- RuMn4Ti5 (space group P4/mmm, no. 123): r²SCAN absorption of a small sphere in water (400 to 700 nm) 11 μm²/μm³, absorption of a small sphere in water (700 to 1350 nm) 6.1 μm²/μm³
- LaPd2Ga2 (space group P4/nmm): r²SCAN absorption of a small sphere in water (400 to 700 nm) 29 μm²/μm³, absorption of a small sphere in water (700 to 1350 nm) 4.8 μm²/μm³